Computed values

At the r2SCAN meta-GGA level, orthorhombic Cr7IrN16 (Amm2) shows a cell volume V (Z = 2) of 401.8 Å³.
At the SCAN+rVV10 level, hexagonal Al4Ge2Y3 (P-62m) shows a cell volume V (Z = 1) of 179.8 Å³.